crystal, symmetry, case, method, remark, result
I4/mmm Ba4As2O(101) on P-3m1 BaMg2As2(0001), -, -, r²SCAN+rVV10 with HSE06 band edges, -, valence band offset of the film with respect to the substrate 0.512 eV; conduction band offset of the film with respect to the substrate 0.0714 eV
tetragonal La₄SnPb₃O₄, "I4mm, no. 107", -, LDA, doubtful, electronic density of states near the Fermi level (within about 0.4 eV) 0.302 states/eV per atom
Li2ScAsSe4, P2/m, -, r2SCAN, -, E_hull 40 meV per atom; cohesive energy per atom 3.72 eV/atom; crystal density 4.52 g/cm^3
tetragonal La₂Ce₂O₅Se₂, "I4/mmm, no. 139", -, r2SCAN, -, E_f -3.26 eV/atom
orthorhombic AgScSbS₄, "Imma, no. 74", -, r2SCAN, -, stiffness coefficient c11 96.7 GPa; stiffness coefficient c12 42.0 GPa; stiffness coefficient c13 54.0 GPa; stiffness coefficient c22 98.5 GPa; stiffness coefficient c23 66.2 GPa; stiffness coefficient c33 92.7 GPa
rhombohedral PtSc₆O₁₂, "R-3, no. 148", at T = 300 K, r2SCAN, -, lattice contribution to the thermal conductivity parallel to a 4.0 W/m·K; κ_lat (b axis) 4.0 W/m·K; lattice thermal conductivity along [001] 5.2 W/m·K
monoclinic Y₆Sb₂Te₃Se, "C2/m, no. 12", -, r²SCAN+rVV10, -, volume-specific absorption cross-section σ_abs/V of a small sphere in H₂O (400–700 nm) 14 μm²/μm³; volume-specific absorption cross-section σ_abs/V of a small sphere in H₂O (700–1350 nm) 18 μm²/μm³
orthorhombic MnFeCd, "Pnma, no. 62", in the unit cell of MnFeGa, HSE06, -, net magnetic moment μ 2.35 Bohr magnetons per atom
La₂O₂Te(101)/HgCdO₂(100) interface, -, -, r²SCAN+rVV10, -, ideal work of separation (W_sep) 0.75 J m-2; smallest cross-interface atomic separation 2.56 Å; interface dipole (ID) -1.53 eV
tetragonal BaRh₂B₂, "I4/mmm, no. 139", -, r2SCAN, -, NN Rh–B separation 2.10 Å; NN Ba–Rh separation 3.47 Å
Co(SO4)2, C2/m, at 300 K, r²SCAN+U+rVV10, -, frequency at which the normalised accumulated lattice thermal conductivity reaches 50% 75 1/cm; frequency at which the normalised accumulated lattice thermal conductivity reaches 90% 330 1/cm
film of Hf₀.₈Zr₀.₂O₂ on 4H-SiC, -, -, r²SCAN with hybrid band edges, a learned potential made the glass, valence band offset of the semiconductor with respect to the insulator 2.011 eV
HfZrO4, Pc, "Ga on Hf's site next to Ga on Hf's site, an ordered alloy", r2SCAN, the host may rearrange around Ga_Hf–Ga_Hf(+1); a lower state of Ga_Hf–Ga_Hf(+1) may be missing; the host may rearrange around Ga_Hf–Ga_Hf(0), trap level E_t − E_v (+/0) -0.77 eV
rhombohedral BaLa₂Mg₉, "R-3m, no. 166", -, r2SCAN, -, DOS at the Fermi level 0.80 per eV per atom
Heusler TmAu₂In, "Fm-3m, no. 225", -, r2SCAN, -, stiffness coefficient c11 123 GPa; stiffness coefficient c12 100 GPa; stiffness coefficient c44 40.5 GPa
monoclinic Ca₅LaS₆, "C2/m, no. 12", -, r2SCAN, -, "ħω_p 2.80 eV; v_F,rms 5.87 ×10⁵ m/s; ρλ 37.5 ×10⁻¹⁶ Ω m²; smallest principal plasma frequency 2.61 eV; ħω_p (max) 2.99 eV; electrical resistivity times electron mean free path (ρ·λ) for transport along the best axis 33.5 ×10⁻¹⁶ Ω m²"